Simulation summary

rhombohedral manganese silver fluoride MnAgF6 (#148) by CHGNet 0.3.0 (machine-learned potential) (remark: without LO-TO splitting) -> highest Γ-point phonon frequency 526 cm⁻¹
hexagonal CdCaOSe (#186) by r2SCAN (remark: without LO-TO splitting) -> highest Γ-point phonon frequency 540 cm⁻¹
monoclinic intermetallic PdCo6 (#12) by PET-OMat-S (machine-learned potential) (remark: without LO-TO splitting) -> highest Γ-point phonon frequency 253 cm⁻¹
orthorhombic Ba3SiAlSn2 (#44) by PET-MAD-S 1.6 (machine-learned potential) (remark: without LO-TO splitting) -> highest Γ-point phonon frequency 377 cm⁻¹
monoclinic gallium iodide Ga2I3 (#14) by r2SCAN+rVV10 (remark: without LO-TO splitting) -> highest Γ-point phonon frequency 291 cm⁻¹
trigonal Ga3SbN3As (#156), on the lattice of Ga3AlN3As by r2SCAN (remark: without LO-TO splitting) -> highest Γ-point phonon frequency 626 cm⁻¹
tetragonal ordered In0.5Al0.5Ge (#123), on the lattice of InAlSn2 by LDA (remark: without LO-TO splitting) -> highest Γ-point phonon frequency 179 cm⁻¹
cubic intermetallic MgHfAuZn (#216) by PBEsol (remark: without LO-TO splitting) -> highest Γ-point phonon frequency 253 cm⁻¹
Cu3Au-type SnPt3, +2% biaxial strain in the (001) plane, other dimensions held by rev-vdW-DF2 (remark: without LO-TO splitting) -> highest Γ-point phonon frequency 152 cm⁻¹
C54 titanium disilicide (#70), -1.2% biaxial strain in the (001) plane by MACE-MPA-0 (machine-learned potential) (remark: without LO-TO splitting) -> highest Γ-point phonon frequency 393 cm⁻¹
orthorhombic zinc yttrium oxide ZnY2O4 (#63) by r2SCAN (remark: without LO-TO splitting) -> highest Γ-point phonon frequency 576 cm⁻¹
tetragonal RbGeO (#139) by MACE-MPA-0 (machine-learned potential) (remark: doubtful: it relaxed to a cell whose proportions differ from the given one's by over 8%; without LO-TO splitting) -> highest Γ-point phonon frequency 686 cm⁻¹
Zr3Fe2Ni (I4/mmm) by SevenNet-l3i5 (machine-learned potential) (remark: without LO-TO splitting) -> highest Γ-point phonon frequency 224 cm⁻¹
tetragonal calcium titanium oxide Ca3Ti2O7 (#139) by r2SCAN (remark: has imaginary modes; without LO-TO splitting) -> highest Γ-point phonon frequency 757 cm⁻¹
rhombohedral nickel zinc tin oxide NiZnSn2O6 (#146) by r2SCAN (remark: without LO-TO splitting) -> highest Γ-point phonon frequency 627 cm⁻¹
MgCd2S3 (P-3m1), -1% biaxial strain in the (0001) plane by PBEsol (remark: without LO-TO splitting) -> highest Γ-point phonon frequency 323 cm⁻¹
orthorhombic Zn3Se2Te (#44) by B3LYP (remark: without LO-TO splitting) -> highest Γ-point phonon frequency 199 cm⁻¹
Ti5MoRh4 (P4/mmm) by PBEsol (remark: without LO-TO splitting) -> highest Γ-point phonon frequency 310 cm⁻¹
delta-WN (P-6m2) by HISS (remark: without LO-TO splitting) -> highest Γ-point phonon frequency 512 cm⁻¹
tetragonal hafnium titanium silicide HfTiSi (#129), +0.8% uniaxial strain along [110] by HISS (remark: without LO-TO splitting) -> highest Γ-point phonon frequency 376 cm⁻¹
rhombohedral double perovskite OsCrSr2O6 by r2SCAN+U (remark: without LO-TO splitting) -> highest Γ-point phonon frequency 817 cm⁻¹
monoclinic zinc yttrium selenide ZnY4Se7 (#8) by r2SCAN (remark: without LO-TO splitting) -> highest Γ-point phonon frequency 222 cm⁻¹
rhombohedral hafnium zirconium nitride Hf2ZrN2 (#166) by r2SCAN (remark: without LO-TO splitting) -> highest Γ-point phonon frequency 497 cm⁻¹
CsS3Cl (R3m) by PBEsol (remark: without LO-TO splitting) -> highest Γ-point phonon frequency 512 cm⁻¹
monoclinic MnSb2O6Te (#15) by r2SCAN+U (remark: has imaginary modes; without LO-TO splitting) -> highest Γ-point phonon frequency 679 cm⁻¹
hexagonal molybdenum tribromide (#193) by r2SCAN+U+rVV10 (remark: without LO-TO splitting) -> highest Γ-point phonon frequency 259 cm⁻¹
BaBiRuO6 (P312) by r2SCAN (remark: without LO-TO splitting) -> highest Γ-point phonon frequency 648 cm⁻¹
monoclinic intermetallic Ni3Cu7 (#12) by EAM (force field) (remark: without LO-TO splitting) -> highest Γ-point phonon frequency 266 cm⁻¹
tetragonal Rh2SrSiGe (#107) by PBEsol (remark: without LO-TO splitting) -> highest Γ-point phonon frequency 355 cm⁻¹
TiAg (Pmma), -1.2% biaxial strain in the (010) plane by EAM (force field) (remark: without LO-TO splitting) -> highest Γ-point phonon frequency 255 cm⁻¹
orthorhombic gallium aluminum arsenide GaAl2As3 (#44) by PBEsol (remark: without LO-TO splitting) -> highest Γ-point phonon frequency 356 cm⁻¹
Na2UF6 (P-3) by r2SCAN+U (remark: without LO-TO splitting) -> highest Γ-point phonon frequency 498 cm⁻¹